Calculated properties

## HAs3O6 in P21/c
DFT (r2SCAN) results
electron Fröhlich coupling constant α: 3.49
binding energy of the large electron polaron: 236.2 meV
effective mass of the large electron polaron: 3.842 m0
high-frequency relative permittivity used in polaron modelling: 3.17
static dielectric constant used in the polaron calculation: 7.5
⟨ħω_LO⟩: 63 meV